| formula | space group | case | method | remark | result |
|---|---|---|---|---|---|
| Ga$_2$RbBr$_8$ | #12 | - | r2SCAN+rVV10 | - | closest Ga–Br contact distance 2.31 Å; closest Rb–Br contact distance 3.51 Å |
| C$_6$H$_8$Be$_2$F$_6$N$_4$ | #15 | - | r2SCAN+rVV10 | - | per-atom electron population of the occupied F(2p) states 5.6; centroid of the occupied F 2p PDOS (E$_{VBM}$ = 0) -3.86 eV |
| skutterudite IrAs$_3$ | - | - | r2SCAN0 | - | polycrystalline shear modulus G 110 GPa; orientation-averaged Young's modulus 269 GPa; Poisson's ratio of a randomly oriented polycrystal 0.221; C11 319 GPa; C12 81.2 GPa; C13 81.2 GPa |
| IrSrB | #64 | - | DFT-r2SCAN | - | formation energy per atom -0.59 eV per atom |
| 2H-FeCuO$_2$ | #194 | - | r2SCAN+U | - | electron DOS mass m$_{de}$ 7.4 mₑ; electron effective density of states (Nc) at 300 K 5e+20 cm⁻³; energy separation to the next conduction band of the same spin 0.00 eV; m$_h$ 5.0 mₑ; m$_{dh}$* 15 mₑ; valence-band effective DOS at 300 K 1.5e+21 cm⁻³ |
| cubic BaF$_2$(111)/monolayer MoS$_2$ junction | - | - | r2SCAN+rVV10 | this method missed its lab check | bulk static ε$_r$ of the film material along the surface normal 7.33; bulk ε$_∞$ of the film material along the surface normal 2.30 |
| Nb$_2$CAs MAX phase | - | - | r2SCAN+rVV10 | - | polycrystalline shear modulus G 132 GPa; orientation-averaged Young's modulus 331 GPa; Poisson's ratio of a randomly oriented polycrystal 0.250; C11 356 GPa; C12 122 GPa; C13 165 GPa |
| AlCrV | #107 | - | DFT-r2SCAN | - | cohesive energy per atom 4.13 eV per atom; density 5.14 g/cm^3 |
| GaAs | - | Zr$_{\mathrm{i}}$ diffusion, q = +1, unpaired electrons: 3 | RPA+ on HSE06's orbitals | If the spin changes on the way, to 1 unpaired electrons, the barrier in r2SCAN could be as low as 1.26 eV | activation energy for 3D migration 2.17 eV |
| BaVTeO6 | P-31c | - | DFT-r2SCAN | - | per-atom electron population of the occupied Ba(5p) states 5.9; centroid of the occupied Ba 5p PDOS (E$_{VBM}$ = 0) -11.86 eV; per-atom electron population of the occupied V(3d) states 2.9; centroid of the occupied V 3d PDOS (E$_{VBM}$ = 0) -3.65 eV; per-atom electron population of the occupied Te(5s) states 0.7; centroid of the occupied Te 5s PDOS (E$_{VBM}$ = 0) -10.58 eV |
| Sn$_2$CN$_4$ | #41 | - | DD-RSH-CAM | - | theoretical band gap E$_g$ 3.90 eV |
| Sn$_3$AlSr | #12 | - | DFT-r2SCAN | - | wavelength of the reflectance dip 630 nm; reflectivity at the dip wavelength 63 % |
| SnSc$_5$Se$_4$ | #87 | - | DFT-r2SCAN | - | scandium 3d density of states at the Fermi energy per eV per scandium atom 0.83; tin 5s density of states at the Fermi energy per eV per tin atom 0.006; tin 5p density of states at the Fermi energy per eV per tin atom 0.15; selenium 4p density of states at the Fermi energy per eV per selenium atom 0.057 |
| PaS3 | P21/m | - | r2SCAN+rVV10 | - | E$_{hull}$ 0.0 meV atom⁻¹; cohesive energy per atom 5.58 eV per atom; density 5.95 g/cm^3; formation energy with SOC -1.570 eV per atom |
| Zr4GeC3 | P63/mmc | - | DFT-r2SCAN | - | rigidity modulus 128 GPa; tensile modulus 312 GPa; ν 0.22; density 6.62 g/cm^3; K 182 GPa; elastic anisotropy index Aᵁ 0.02 |
| Ga$_2$SrP$_2$ | #166 | holes | r2SCAN with spin–orbit coupling | The undoped crystal's own electrons and holes change the coefficient by 10 μV/K or more up to 10¹⁸ per cm³ at 600 K and up to 10¹⁹ at 900 K, and the second set's often at heavier doping and lower temperature too. Those values hang on the gap, and on giving electrons and holes the same relaxation time. r2SCAN usually makes a gap too narrow. HSE06 gives these bands a gap of 0.56 eV | Seebeck coefficient S at T = 600 K and doping concentration 1e+18 cm⁻³ 122 μV K⁻¹; Seebeck coefficient S at T = 600 K and doping concentration 1e+19 cm⁻³ 188 μV K⁻¹; Seebeck coefficient S at T = 600 K and doping concentration 1e+20 cm⁻³ 72 μV K⁻¹ |
| tolovkite (IrSbS) | P213 | - | r2SCAN+rVV10 | - | bulk modulus 158 GPa |
| WSc$_2$ | #139 | fixed U$_2$W cell | rMS-RPBEl | - | DOS near E$_F$ (about ±0.2 eV) 1.185 states/eV per atom; average electron speed at the Fermi level 2.681 10⁵ m/s |
| FeZn$_4$Se$_5$ | #8 | - | DFT-r2SCAN | - | b-axis hole effective mass 7.3 mₑ; effective mass of holes at 7° to the ab-plane normal 13 mₑ; hole eff. mass (7° from a) 28 mₑ |
| SnTe$_2$Se | #63 | - | r2SCAN+rVV10 | - | monolayer thickness t (top to bottom atomic plane) 11.12 Å; stacking period per layer in the parent crystal 14.06 Å; minimum interlayer atom–atom distance 3.78 Å |
| Ru$_3$Mo | #25 | - | DFT-r2SCAN | - | D(E$_F$) 0.91 per eV per atom |
| ordered Mg$_{2.5}$Zn$_{0.5}$In$_4$ | #82 | - | DFT-r2SCAN | - | average Bader charge of Mg 1.40 e; average Bader charge of Zn -0.08 e; average Bader charge of In -0.87 e |
| Ni$_9$Nb$_4$Ti$_2$ | #12 | - | DFT-r2SCAN | - | DOS near E$_F$ (about ±0.4 eV) 0.912 states/eV per atom; configurational energy (Cm ordering taken as zero) 3.368 meV atom⁻¹ |
| Ti$_3$PS$_3$ | #214 | - | DFT-r2SCAN | - | bulk modulus 89 GPa |
| NaSn$_2$P$_3$O$_{12}$ | #167 | native tin interstitial, in the growth limit that most favours this defect | r2SCAN with HSE06 band edges | further charges may be stable | formation energy in the +4 charge state with the Fermi level at the valence band maximum -4.98 eV; formation energy in the +3 charge state with the Fermi level at the valence band maximum -4.28 eV; formation energy in the 0 charge state with the Fermi level at the valence band maximum 3.15 eV; formation energy in the -1 charge state with the Fermi level at the valence band maximum 7.89 eV |
| FeSbO4 | Cmmm | - | r2SCAN+U and HSE06 | - | optical permittivity ε$_{opt}$ 4.66; ionic dielectric constant 10.2; index of refraction 2.16; double refraction 0.191; normal-incidence reflectance below the band gap 0.134; electronic part of the polarisability (α$_{el}$) 8.75 Å³ per formula unit |
| Mg$_4$CsSbAs$_2$ | #123 | - | r2SCAN+rVV10 | - | per-atom electron population of the occupied As(4s) states 1.8; centroid of the occupied As 4s PDOS (E$_{VBM}$ = 0) -9.64 eV; per-atom electron population of the occupied As(4p) states 4.9; centroid of the occupied As 4p PDOS (E$_{VBM}$ = 0) -1.33 eV |
| ordered Hg$_{0.25}$Cd$_{0.75}$Te | #115 | - | r2SCAN+rVV10 | - | E$_{hull}$ 3 meV atom⁻¹; cohesive energy per atom 2.27 eV per atom; density 6.28 g/cm^3; formation energy with SOC -0.423 eV per atom |
| TiTa8W2 | C2/m | - | DFT-r2SCAN | - | average Bader charge of Ti 1.07 e; average Bader charge of Ta 0.10 e; average Bader charge of W -0.95 e |
| Mn2AlC | P63/mmc | - | DFT-PBEsol | - | net magnetization 0.77 μ_B/atom |
| YMgZn3 | Cmcm | - | DFT-r2SCAN | - | principal EFG component V$_{zz}$ at the Y site -3.68 ×10²¹ V/m²; electric field gradient asymmetry η at the yttrium nucleus 0.43; principal EFG component V$_{zz}$ at the Mg site -0.87 ×10²¹ V/m²; electric field gradient asymmetry η at the magnesium nucleus 0.08; size of the Mg NMR quadrupolar coupling C$_Q$ 4.21 MHz; highest nuclear quadrupole resonance frequency of magnesium 1.26 MHz |
| PtCu$_2$Er$_2$Ba$_3$O$_{10}$ | #12 | T/K = 300 | DFT-r2SCAN | - | intragrain lattice thermal conductivity along a for a grain size of 100 nm 2.7 W m-1 K-1; grain-interior phonon thermal conductivity parallel to b at 100 nm grain size 3.0 W m-1 K-1; lattice contribution to the thermal conductivity along c within one grain of size 100 nm 2.6 W m-1 K-1 |